Calculated properties

At the DFT (r2SCAN) level, BaSrHf2O6 (barium strontium hafnium oxide) (No. 225) shows a volume of the conventional unit cell of 571.2 Å³, a number of formula units Z of 4 and a volume per atom of 14.28 Å³.
According to PBE0, HfTiO4 (I41/amd) has a unit-cell volume of 290.4 Å³, a number of atoms in the cell of 24 and a volume per atom of 12.10 Å³.
At the DFT (r2SCAN) level, the Mn-Rh-Ir compound MnRh4Ir (No. 65) shows a unit-cell volume (12 atoms) of 164.9 Å³.
At the DFT (r2SCAN) level, Zn3Ta2O8 (zinc tantalum oxide) (No. 15) shows a cell volume V (52 atoms) of 636.5 Å³ and a volume per atom of 12.24 Å³.
According to DFT (r2SCAN), MoGaGe (Fdd2) has a unit cell volume of 361.2 Å³ and a number of atoms in the cell of 24.
At the r2SCAN+rVV10 level, SnTe (R3m) shows a volume of the conventional unit cell (hexagonal axes, Z = 3) of 191.6 Å³.
At the MACE-MPA-0 (machine-learned potential) level, HfTi2SiO8 (No. 35) shows a unit cell volume (24 atoms) of 250.0 Å³.
At the DFT (r2SCAN) level, ScHfSi2 (Amm2) shows a conventional cell volume of 139.0 Å³, a number of atoms in the cell of 8 and a volume per atom of 17.37 Å³.
According to DFT-PBE, In3GaSbAs3 (No. 6) has a conventional cell volume of 237.9 Å³ and a number of formula units Z of 1.
At the DFT-PBEsol level, the Ta-Ti-W-Co compound Ta3Ti3WCo5 (No. 44) shows a unit cell volume (Z = 2) of 331.4 Å³.
At the DFT (r2SCAN) level, Ag4SeF2 (No. 10) shows a unit cell volume (Z = 1) of 130.9 Å³.
According to r2SCAN+rVV10, terlinguaite (Hg2OCl) has a unit cell volume of 709.1 Å³ and a number of formula units Z of 8.